Simulation summary

Crystal  Symmetry  Functional  Remark  Result
Ti2PtSi2  C2/m  r2SCAN  -  volume of the unit cell 302.0 Å³; number of atoms in the cell 20
TiTe2 (titanium telluride)  Fd-3m  LDA  -  unit cell volume 1223 Å³; number of atoms in the cell 48
CaYS2 (calcium yttrium sulfide)  P4/mmm  PBEsol  -  volume of the conventional unit cell (Z = 1) 84.11 Å³; volume per atom 21.03 Å³
AgCuBr6 (silver copper bromide)  R-3  HSE06  -  conventional cell volume (hexagonal axes, 24 atoms) 669.9 Å³; volume per atom 27.91 Å³
Bi2AsPSe8  P1  LDA  doubtful  unit-cell volume (Z = 1) 307.5 Å³
Mo-Cu compound MoCu2  I4/mmm  HSEsol  -  unit-cell volume (6 atoms) 75.68 Å³; volume per atom 12.61 Å³
RbLiCl2 (rubidium lithium chloride)  Cmcm  r2SCAN  -  unit-cell volume 428.6 Å³; number of formula units Z 4
La2Y2Ge2O  I4/mmm  HSE06  -  unit cell volume (Z = 2) 340.8 Å³